Crystal & Space group & Functional & Result \\
\hline
ZrTiO4 & I-4m2 & SevenNet-0+D3(BJ) (machine-learned potential) & unit-cell volume 157.9 Å³; number of atoms in the cell 12 \\
CsPd2AlGe & P4/nmm & r2SCAN+rVV10 & unit cell volume (10 atoms) 225.9 Å³ \\
GaAl2As2P & I-4m2 & r2SCAN meta-GGA & unit cell volume 264.0 Å³; number of formula units Z 2 \\
HfLu₂MgO₆ & R3, rhombohedral & SevenNet-l3i5 (machine-learned potential) & cell volume V (hexagonal axes, Z = 3) 378.4 Å³; volume per atom 12.61 Å³ \\
AuCu₆Pt₅ & Cmmm, orthorhombic & r2SCAN meta-GGA & unit cell volume 327.1 Å³; number of atoms in the cell 24 \\
CuPdSrGe₂ & I4̄m2, tetragonal & HSE06 hybrid DFT & volume of the unit cell 193.6 Å³; number of formula units Z 2 \\
Al₂MnTa & P4/mmm, tetragonal & DFT-LDA & cell volume V (Z = 1) 56.11 Å³ \\
Sn₂CuAg₅ & Pm, monoclinic & PET-OMat-S (machine-learned potential) & unit cell volume (8 atoms) 149.5 Å³ \\
α-AgSbS₂ & C2/c, monoclinic & r2SCAN meta-GGA & unit cell volume (32 atoms) 777.0 Å³ \\
LaSi₂TaO₈ & I4̄m2, tetragonal & GGA-PBEsol & unit cell volume (24 atoms) 282.1 Å³ \\
IrLi₄O₅ & I4/m, tetragonal & r2SCAN meta-GGA & unit cell volume 172.4 Å³; number of formula units Z 2 \\
VTi₂SiP₅ & P2₁/c, monoclinic & r2SCAN+rVV10 & conventional cell volume 493.6 Å³; number of formula units Z 4 \\